DFT results

Formula, Space group, System, Method, Remark, Result
V₂Mn intermetallic, I4/mmm, -, optB88-vdW, -, density of states within about 0.2 eV of the Fermi level 0.509 states/eV per atom; mean Fermi velocity 5.098 10⁵ m/s
SrMgGa₃ intermetallic, I-4m2, -, r²SCAN, "metallic, and in good metals electrons carry most of the heat", bulk over shear modulus 1.26; longitudinal sound speed 4.69 km/s; transverse sound speed 2.91 km/s; mean sound speed 3.21 km/s; Debye temperature 341 K; minimum lattice thermal conductivity 0.75 W/(m K)
4H-SiC, P6₃mc, complex of F in an interstitial position and C-site O (Fᵢ–O_C), HSE, -, net spin moment (charge +1) 0 μB; net spin moment (charge 0) 1 μB
1T-RhTe₂, P-3m1, -, r2SCAN+D4, -, shear modulus 20 GPa; Young's modulus 55 GPa
Ba₂N₂Se, C2/c, -, r2SCAN+rVV10, -, bulk over shear modulus 1.80; longitudinal sound speed 3.95 km/s; transverse sound speed 2.23 km/s; mean sound speed 2.49 km/s; Debye temperature 251 K; minimum lattice thermal conductivity 0.54 W/(m K)
NaLiNH, Pnma, -, r²SCAN, -, r2SCAN gap without the coupling 1.57 eV
Ti₄AlC₂Se, P-6m2, -, r²SCAN, -, interband ε2 (3 eV) 12; interband ε2 (5 eV) 12
Ti₂TaCo intermetallic, P4/mmm, -, r2SCAN+rVV10, -, volume 15 Å³ per atom
TlScS₂ (thallium scandium sulfide), R-3m, -, r²SCAN, -, volume 23 Å³ per atom
HfOS, P213, "interstitial H, in the growth that favours it most", r2SCAN with HSE06 band edges, -, formation energy with Fermi level in mid gap 1.74 eV
HfCu₆Al intermetallic, Pmm2, -, r²SCAN, -, quadrupole coupling size (Al) 0.483 MHz; highest NQR line (Al) 0.129 MHz
SrZrF₆ (strontium zirconium fluoride), Cmme, "native Zr interstitial (Zrᵢ), in the growth that favours it most", r2SCAN with HSE06 band edges, further charges may be stable, formation energy with Fermi level at valence band top (charge +4) -19.45 eV; formation energy with Fermi level at valence band top (charge +3) -15.09 eV; formation energy with Fermi level at valence band top (charge +2) -9.91 eV; formation energy with Fermi level at valence band top (charge +1) -2.81 eV; formation energy with Fermi level at valence band top (charge 0) 4.42 eV
C₆H₅N₃O₄, P-1, -, r2SCAN+rVV10 shifted to the HSE06 gap, -, onset of direct absorption at 1 per μm 3.26 eV; calculated onset above band gap 0.01 eV; onset of direct absorption at 10 per μm 3.31 eV; direct absorption at 589 nm 0.00 per μm; efficiency of an ideal solar cell 0.5 μm thick by direct absorption 2.5 %
ZrTaO4, P21/c, -, HSE, -, calculated band gap 0.0 eV
SrIrGe (strontium iridium germanide), P2₁3, -, r²SCAN, -, states at Fermi level with spin-orbit coupling 0.69 per eV per atom
AuPdSn intermetallic, P4/nmm, on the lattice of AuInSn, LDA, -, calculated band gap 0.0 eV
ZrPdZn₁₁ intermetallic, C2/m, -, r²SCAN, -, colour CIELAB (L*) 79; colour CIELAB (a*) 3; colour CIELAB (b*) 3; colour CIELAB (C*) 4
ScRuAuZn intermetallic, Pmmm, -, r²SCAN, -, states at the Fermi level 0.22 per eV per atom
Li₅Ni₃Mn₂O₁₀ (lithium nickel manganese oxide), P-1, -, r2SCAN+U, -, energy above hull 20 meV/atom; density 4.70 g/cm³
TiAs₂O₆F₂, P-3, -, PBEsol+DMFT, -, largest lasting moment of a d shell in the paramagnet 0.035 μB; largest instantaneous moment of a d shell 1.163 μB
NbI₄ (niobium iodide), Cmc2₁, -, r2SCAN+rVV10, -, hole mass (along a) 0.37 m_e; hole mass (along b) 3.0 m_e
AsPS₃, Ima2, -, HSE, -, calculated least direct gap 2.66 eV; calculated band gap with spin-orbit coupling 2.54 eV
Pd₃Ag₇ intermetallic, C2/m, -, r²SCAN, -, nearest neighbours (Pd–Ag) 2.82 Å; nearest neighbours (Ag–Ag) 2.84 Å
Pd₁₄CuGa intermetallic, Amm2, -, r²SCAN, -, states at the Fermi level per eV per atom of its element (Pd 4d) 1.15; states at the Fermi level per eV per atom of its element (Cu 3d) 0.20; states at the Fermi level per eV per atom of its element (Ga 4s) 0.11; states at the Fermi level per eV per atom of its element (Ga 4p) 0.18
Ag₃PdF₇ (silver palladium fluoride), Cm, -, r²SCAN, signs depend on the cell's orientation, ions' part of the Pockels coefficient (r51) 0.37 pm/V; ions' part of the Pockels coefficient (r31) 2.99 pm/V; ions' part of the Pockels coefficient (r33) 1.62 pm/V; ions' part of the Pockels coefficient (r21) 2.79 pm/V; ions' part of the Pockels coefficient (r62) 2.46 pm/V; ions' part of the Pockels coefficient (r13) 3.90 pm/V
Bi₂(SO₄)₃, R-3c, -, r²SCAN, -, calculated band gap 4.5 eV
Ba₂BiIrO₆ (barium bismuth iridium oxide), Fm-3m, 193Ir Mössbauer spectrum, r²SCAN, -, isomer shift against Ir metal (Ir) -0.21 mm/s; quadrupole splitting (Ir) 0.00 mm/s
LiY₄Ru₃ intermetallic, P4/mmm, -, r²SCAN, -, plasma frequency 3.97 eV; rms Fermi velocity 5.39 ×10⁵ m/s; resistivity times mean free path 18.3 ×10⁻¹⁶ Ω m²; lowest plasma frequency 3.66 eV; highest plasma frequency 4.53 eV; resistivity times mean free path along best axis 15.4 ×10⁻¹⁶ Ω m²
Pt₁₂ZnSb₃ (platinum zinc antimonide), P4/mmm, -, r²SCAN, -, states at Fermi level with spin-orbit coupling 0.31 per eV per atom
CoPtAg₂Al₄ intermetallic, P4mm, -, HSE, -, density of states within about 0.2 eV of the Fermi level 0.211 states/eV per atom; spin polarisation near the Fermi level -1.26 %; largest spin moment on one atom 1.290 μB
NbMo₂S₂Se₄, Cm, "freestanding sheet, 1 layer", r2SCAN+D3(BJ), -, cleavage energy 0.5 J/m²
Ga₂O₃ (gallium oxide), Cmc2₁, -, r²SCAN, -, net magnetic moment 0.0 μB per atom